[r2SCAN] Ba2Ag5Au12 [No. 166]: product of resistivity and electron mean free path along the least favourable axis = 26.8 ×10⁻¹⁶ Ω m²
[revPBE+D3] KTP-type RTP: orientation-averaged shear modulus G = 49.6 GPa, isotropic Young's modulus = 124 GPa, ν (polycrystalline) = 0.246, C11 = 150 GPa, C12 = 39.7 GPa, C13 = 44.2 GPa
[r2SCAN] SrCa2AlO [No. 123]: DOS at the Fermi level = 0.52 per eV per atom
[r2SCAN] Na4W5S20 [No. 1]: bulk modulus = 22 GPa
[r2SCAN] Mo3NiB3 [No. 63]: formation enthalpy = -0.51 eV per atom
[r2SCAN] Sr2Rh2ZnGa [Ibam]: product of resistivity and electron mean free path along the least favourable axis = 59.4 ×10⁻¹⁶ Ω m²
[HSE06] Ca2Zn2SiGe [No. 12]: density of states within about 0.4 eV of the Fermi energy = 0.174 states/eV per atom, mixing enthalpy with respect to P63/mmc CaZnSi and P63/mmc CaZnGe = 0.182 meV/atom
[r2SCAN] PtZn3 [No. 59]: reflectance dip wavelength = 440 nm, reflectance R(λ_dip) = 42 %
[r2SCAN] (001) KSb2(PO4)(SO4)2 surface [No. 2], outermost layer O, subsurface S, 2 O, O and K, from the bulk band edges: surface ionization potential = 8.60 eV
[r2SCAN] ScVRh4Ga2 [No. 123]: on-site magnetic moment m_V = 1.56 μ_B, on-site magnetic moment m_Rh = 0.07 μ_B
[LDA] NpIn3 [No. 221]: cell volume per atom = 22.8 Å^3/atom
[PBEsol] B2 nickel monoaluminide, shear strain of +2.25% between the [001] and [110] directions: softest optical mode frequency at q = 0 (negative if unstable) = 287.7 cm-1
[r2SCAN+rVV10] HoSI [No. 59]: bulk-to-shear modulus ratio = 1.42, longitudinal wave velocity = 2.85 km/s, transverse wave speed c_T = 1.72 km/s, average sound velocity = 1.90 km/s, Debye temp. = 176 K, minimum lattice thermal conductivity κ_min = 0.34 W/(m·K)
[r2SCAN] FrRh5S8 [No. 12]: energy above the convex hull = 0.0 meV/atom, ρ = 6.12 g/cc, E_form (SOC) = -0.693 eV per atom
[r2SCAN+rVV10] hexagonal niobium nitride (10-10)/tetraindium triselenide (010) (remark: this method failed a lab check: work of separation): work of separation = 0.308 J/m²
[r2SCAN] Nb3V3B4 [No. 38]: product of resistivity and electron mean free path along the least favourable axis = 17.1 ×10⁻¹⁶ Ω m²
[r2SCAN+U] CsCrF6 [R-3m]: theoretical E_g^dir = 0.91 eV
[r2SCAN] Mg2MnAu8 [No. 12]: cell volume per atom = 17.2 Å^3/atom
[r2SCAN] Ca2IrAuC [No. 123]: T_lum (film thickness 10 nm) = 41 %, hyperbolic window width = 0.14 eV, interband ε_2 averaged over 800–2500 nm = 14
[HSE12s] BaCuS2 [No. 123]: theoretical energy band gap = 0.00 eV
[r2SCAN+rVV10 with HSE06 band edges] film of rubidium chloride (110) on dysprosium oxytelluride (101) (remark: 4f levels left out): valence band discontinuity ΔE_v (positive if higher in RbCl) = -4.06 eV, conduction band discontinuity ΔE_c (positive if higher in RbCl) = 0.567 eV
[r2SCAN + spin-orbit coupling] Mg2Ge3O8 [No. 12], valence-band holes: highest power factor normalised by the relaxation time at room temperature = 24 ×10¹⁰ W/(m K² s), highest power factor normalised by the relaxation time at 600 K = 38 ×10¹⁰ W/(m K² s), highest power factor normalised by the relaxation time at 900 K = 42 ×10¹⁰ W/(m K² s)
[HSE06 + spin-orbit coupling] TaPtGa [F-43m], electrons: Seebeck coefficient α for a doping density of 1e+18/cm³ at room temperature = -453 uV/K, Seebeck coefficient α for a doping density of 1e+19/cm³ at room temperature = -259 uV/K, Seebeck coefficient α for a doping density of 1e+20/cm³ at room temperature = -96 uV/K, Seebeck coefficient α for a doping density of 1e+21/cm³ at room temperature = -39 uV/K
[r2SCAN with HSE06 band edges] Pb3GeO5 [No. 4], vanadium substituting for germanium (remark: further charges may be stable): ZPL energy for hole capture by the 0 charge state = 2.39 eV, reorganisation energy λ for hole capture by a centre of charge 0 = 0.82 eV, mean energy of the phonons coupled to hole capture by a centre of charge 0 = 74 meV, classical NMP hole-capture barrier (initial charge state 0) = 0.75 eV, PL peak position for radiative hole capture by the 0 charge state = 1.57 eV, free-to-bound emission linewidth at room temperature (hole capture in charge state 0) = 0.61 eV